Computed values

LaMg2Ge2 (P-3m1, no. 164)
functional: DFT (PBEsol)
remark: without LO-TO splitting
highest-frequency Γ mode without LO–TO splitting: 244 1/cm

BaHgOSe (P6_3mc, no. 186)
functional: r2SCAN+rVV10
crystal density: 7.13 g/cm^3
decomposition energy ΔE_d (compound minus competing phases): 78 meV atom⁻¹
cohesive energy (E_coh): 3.73 eV atom⁻¹

Li2ZnO2 (F-43m, no. 216)
functional: DFT (r2SCAN)
crystal density: 3.72 g/cm^3
decomposition energy ΔE_d (compound minus competing phases): 44 meV atom⁻¹
cohesive energy (E_coh): 3.88 eV atom⁻¹

NdCuPdO4 (C2/c, no. 15)
functional: DFT (PBE)
crystal density: 7.24 g/cm^3
decomposition energy ΔE_d (compound minus competing phases): -13 meV atom⁻¹
density of states at the Fermi level: 0.34 per eV per atom

TlTaBr6Cl2 (P-1, no. 2)
functional: r2SCAN+rVV10
net spin moment: 0.00 μB per atom

KZn4AsP2 (R3m, no. 160)
functional: DFT (r2SCAN)
mean atomic volume: 20.5 A^3/atom

half-Heusler LiCdAs (F-43m), temperature: 300, grain: 50
functional: Boltzmann equation in PET-MAD (on a structure that the potential relaxed and DFT didn't)
phonon mean free path at 50% cumulative lattice thermal conductivity at 300 K (BTE, machine-learning potential): 148.3 nm
κ_l,avg (grain size 50 nm, 300 K, MLIP-BTE): 2.2 W/mK

FeZnGe (P4/nmm)
functional: r2SCAN+rVV10
net spin moment: 0.78 μB per atom

YPd2Al3 (P6/mmm, no. 191)
functional: isotropic Eliashberg theory in PBEsol
isotropic Eliashberg T_c: 0.4 K

Co3Ni (P63/mmc)
functional: DFT (r2SCAN)
net spin moment: 1.51 μB per atom

La5ScTl2 (P4/mmm, no. 123)
functional: DFT (r2SCAN)
crystal density: 7.65 g/cm^3
cohesive energy (E_coh): 3.75 eV atom⁻¹
density of states at the Fermi level: 1.235 per eV per atom

SnS (dopant: Na, doping density: 10^18.6/cm³, growth: 290 °C at anion share 1)
functional: HSE (33% exact exchange) defect energies in mass action
log10 of the hole concentration in cm⁻³: 18.61
chemical potential excess over saturation: -0.0820 eV